ordered Sn0.25Ge0.625Si0.125 [Aem2]
functional: GFN1-xTB (tight binding)
energy relative to the I-4 order: 9.068 meV/atom